First-principles data

BaPbW2O8 (I-4) | DFT-LDA | volume of the unit cell (24 atoms) 361.7 Å³ | volume per atom 15.07 Å³
Zr2P2TeSe (Imm2) | HSE06 hybrid DFT | unit cell volume 241.5 Å³ | number of formula units Z 2
CaPm2TlN (P4/mmm) | r2SCAN+rVV10 | unit cell volume 119.5 Å³ | number of formula units Z 1
tetragonal KN3 | PET-MAD-S 1.6 (machine-learned potential) | unit cell volume (16 atoms) 261.8 Å³
Bi11Sc12NbO48 (C2) | r2SCANh | cell volume 1786 Å³ | number of formula units Z 2
ZrCo4Sn (F-43m) | r2SCAN meta-GGA | conventional cell volume 334.1 Å³ | number of formula units Z 4 | volume per atom 13.92 Å³
Li2MgGeCl6 (R3) | r2SCAN meta-GGA | unit cell volume (hexagonal axes, Z = 3) 633.3 Å³
Sr2Pd4ZnGe3 (P-4m2) | DFT (PBEsol) | conventional cell volume (Z = 1) 192.4 Å³ | volume per atom 19.24 Å³
InAlO3 (Cmc21) | DFT-LDA | unit-cell volume 235.0 Å³ | number of atoms in the cell 20
Sr2ZrTiO6 (Fm-3m) | rigid-ion Morse (force field) | volume of the unit cell 525.8 Å³ | number of atoms in the cell 40
NaNbO2 (P-6m2) | r2SCAN meta-GGA | volume of the conventional unit cell (4 atoms) 43.80 Å³
Mn3AsS2 (Cmcm) | r2SCAN meta-GGA | unit-cell volume (Z = 4) 414.2 Å³
Cd2Pt3O8 (C2/m) | r2SCAN meta-GGA | unit cell volume (26 atoms) 304.5 Å³ | volume per atom 11.71 Å³
wurtzite CdS (P63mc) | DFT (PBEsol) | unit cell volume (Z = 2) 98.47 Å³
Cs2LuScSe4 (R-3m) | SevenNet-0 (machine-learned potential) | volume of the conventional unit cell (hexagonal axes, 24 atoms) 744.8 Å³ | volume per atom 31.03 Å³
VIrRhCo (Pmmm) | DFT-LDA | volume of the unit cell (4 atoms) 48.98 Å³
NaGaGeSi2As2 (R3m) | r2SCAN+rVV10 | volume of the conventional unit cell (hexagonal axes) 463.3 Å³ | number of formula units Z 3
CdAuSn (F-43m) | r2SCAN meta-GGA | conventional cell volume 282.1 Å³ | number of formula units Z 4 | volume per atom 23.51 Å³
ZrNi6Al (P4/mmm) | HSE06 hybrid DFT | volume of the conventional unit cell (Z = 1) 94.55 Å³
InAlSb2 (R-3m) | DFT (PBE) | cell volume (hexagonal axes) 318.4 Å³ | number of formula units Z 3
Ta2SiGe (Pmmm) | r2SCAN meta-GGA | unit cell volume 64.69 Å³ | number of formula units Z 1 | volume per atom 16.17 Å³
La2Ag4Zn3In (Amm2) | DFT (PBEsol) | unit-cell volume 423.5 Å³ | number of formula units Z 2
SrMgPt2Sn (I-4m2) | DFT (PBEsol) | unit cell volume 218.3 Å³ | number of atoms in the cell 10
Mg5Hg3S4Se4 (R3m) | PET-OMat-S (machine-learned potential) | cell volume V (hexagonal axes) 1267 Å³ | number of atoms in the cell 48